rhombohedral Mg3CoCl8 [R-3m], at a temperature of 600 K by r2SCAN+U+rVV10 -> median phonon MFP for thermal transport 11 nm, median phonon group velocity (heat-carrying modes) 2.8 km s⁻¹, median phonon lifetime (heat-carrying modes) 3.3 ps
(001)-oriented orthorhombic TiWO4 surface [Cmcm] by r2SCAN+rVV10 -> work function 4.6 eV
tetragonal RbOsO4 [I4_1/amd] by r²SCAN -> D_calc 4.83 g/cm3, cohesive energy Ec 4.74 eV/atom
orthorhombic Sr2CaP2 [Cmc2_1], at a temperature of 300 K by r2SCAN+rVV10 -> frequency ω at which the normalized cumulative κL reaches 50% 38 cm-1, frequency ω at which the normalized cumulative κL reaches 90% 137 cm-1